r²SCAN predicts that LaCoAg in Pmma has a zz component of the La electric-field-gradient tensor in its principal axis system of -3.99 ×10²¹ V/m², a lanthanum electric field gradient (EFG) asymmetry parameter of 0.64, a size of the La NMR quadrupolar coupling CQ of 19.9 MHz, a max. NQR freq. (La) of 4.07 MHz, a zz component of the Co electric-field-gradient tensor in its principal axis system of -1.07 ×10²¹ V/m² and a cobalt electric field gradient (EFG) asymmetry parameter of 0.08.
r²SCAN gives orthorhombic Ca3AgIn2 in Cmmm a bare plasma frequency ωpl of 5.45 eV, a square root of the mean-square Fermi velocity of 7.85 ×10⁵ m/s, a figure of merit ρ0λ of 13.8 ×10⁻¹⁶ Ω m², a ħω_p,min of 5.12 eV, a largest principal plasma frequency of 5.81 eV and a ρλ product along the best axis of 11.7 ×10⁻¹⁶ Ω m².
r²SCAN predicts that Cd2GeAs4 in Pnma has a number of 4d electrons per cadmium atom in filled states of 10, a barycentre of the filled part of the Cd 4d band referenced to the valence band edge Ev of -9.02 eV, a number of 4s electrons per germanium atom in filled states of 1.4, a barycentre of the filled part of the Ge 4s band referenced to the valence band edge Ev of -9.51 eV, a number of 4p electrons per germanium atom in filled states of 2.4 and a number of 4s electrons per arsenic atom in filled states of 1.7.
r²SCAN+rVV10 predicts that tetragonal Ba2Sr4Bi3O2 in I4/mmm has a Ba 5d contribution to N(EF) in states per eV per Ba atom of 0.22, a Sr 4d contribution to N(EF) in states per eV per Sr atom of 0.16, a Bi 6s contribution to N(EF) in states per eV per Bi atom of 0.002, a Bi 6p contribution to N(EF) in states per eV per Bi atom of 1.31 and an O 2p contribution to N(EF) in states per eV per O atom of 0.074.
r²SCAN+rVV10 gives C13H13NO2S in P21 a bulk modulus B of 12 GPa.
GGA-PBEsol gives cubic Sr2NF in Fd-3m a volume per atom of 18 A^3/atom.
r²SCAN predicts that tetragonal La2AgAu2 in P4/mbm has an Au–Au nearest-neighbor distance of 2.93 Å, a shortest La–Au bond length of 3.03 Å and a shortest Ag–Au bond length of 3.17 Å.
r²SCAN with HSE06's shift predicts that Ge-Se-Te glass (32 at.% Se and 20 at.% Te, balance Ge) (remark: a learned potential made the glass) has an optical constant n at 1550 nm of 4.040.
r²SCAN gives LaNiAuSn2 in P4/nmm a bulk modulus B of 97 GPa.
r²SCAN+rVV10 gives monoclinic ordered Ba1.5Sr0.5Au in C2/m an average Bader volume of Ba of 45.1 Å3, an average Bader volume of Sr of 40.9 Å3 and an average Bader volume of Au of 50.4 Å3.
PBEsol+DMFT predicts that tetragonal V5MnFe4 in P4/mmm ((001)-plane biaxial strain: +3%) has a calculated E_gap of 0.0 eV.
r²SCAN with spin–orbit coupling predicts that trigonal Ti2Fe4Al3 in P-3m1 has a titanium orbital moment m_orb for S ∥ c of -0.006 μ_B and a Ti orbital magnetic moment (spin quantization axis along a) of 0.000 μ_B.